Simulation summary

* rhombohedral Al7P2As5 [R3m]: GFN1-xTB (tight binding) volume of the conventional unit cell (hexagonal axes) 904.9 Å³, number of formula units Z 3, volume per atom 21.54 Å³
* wurtz-stannite MgCu2SiS4: GGA-PBE unit cell volume 305.0 Å³, number of atoms in the cell 16, volume per atom 19.06 Å³
* Ta4Nb4MnFe [Cmmm]: r²SCAN unit cell volume 327.4 Å³, number of atoms in the cell 20
* HfV3N4 [I4/mmm]: r²SCAN+D3(BJ) conventional cell volume (16 atoms) 150.1 Å³
* Ba2AgAu6Bi [C2/m]: r²SCAN cell volume (20 atoms) 534.0 Å³, volume per atom 26.70 Å³
* LiAgGa2S4 [I-4]: PET-MAD-S 1.6 (machine-learned potential) cell volume (Z = 2) 332.9 Å³
* tetragonal RbFe2Br2F5 [I4/mmm]: r²SCAN+rVV10 volume of the conventional unit cell (Z = 2) 362.4 Å³, volume per atom 18.12 Å³
* Pb2TiSnO6 [P4/mmm]: GGA-PBE volume of the conventional unit cell (10 atoms) 132.8 Å³
* orthorhombic Ti4Bi2Sb5As [Amm2]: HSE cell volume 509.6 Å³, number of formula units Z 2, volume per atom 21.23 Å³
* orthorhombic Ti2MoWSi8 [C222]: PET-OMAD-S (machine-learned potential) conventional cell volume 324.1 Å³, number of formula units Z 2
* orthorhombic MgHPO3·H2O [Ama2]: r²SCAN+U+rVV10 unit-cell volume (Z = 4) 347.8 Å³
* Na4BrF3 [Pm-3m]: GGA-PBEsol unit cell volume (Z = 1) 135.6 Å³
* trigonal Cd2SSe [P3m1]: GGA-PBEsol unit-cell volume 105.9 Å³, number of formula units Z 1
* Ag3SbO4 [P4122]: HSEsol unit cell volume (32 atoms) 433.9 Å³, volume per atom 13.56 Å³
* tetragonal TiIr2 [I4_1/amd]: r²SCAN unit cell volume (24 atoms) 348.5 Å³, volume per atom 14.52 Å³
* tetragonal Na2CaSnTe4 [I-42m]: r²SCAN+rVV10 unit cell volume (Z = 2) 499.0 Å³
* RhAgAuZn3 [I4/mmm]: HSE03 cell volume V (24 atoms) 363.1 Å³
* triclinic NaAgTa2N4 [P1]: CHGNet 0.3.0 (machine-learned potential) cell volume V (24 atoms) 381.3 Å³, volume per atom 15.89 Å³
* hexagonal PrPt2H2 [P6/mmm]: r²SCAN unit cell volume (5 atoms) 69.50 Å³
* rhombohedral Ag2ZrCl6 [R-3]: r²SCAN+SOC unit cell volume (hexagonal axes) 684.9 Å³, number of formula units Z 3
* orthorhombic Cu2PdO3 [Ama2]: r²SCAN cell volume 271.4 Å³, number of atoms in the cell 24, volume per atom 11.31 Å³
* cubic FeGe2 [Fm-3m]: r²SCAN unit cell volume (12 atoms) 193.2 Å³
* cubic TiNbMoCo [F-43m]: SevenNet-l3i5 (machine-learned potential) cell volume 243.6 Å³, number of formula units Z 4, volume per atom 15.23 Å³
* tetragonal Fe2Pt3 [I4/mmm]: EAM (force field) conventional cell volume 132.3 Å³, number of formula units Z 2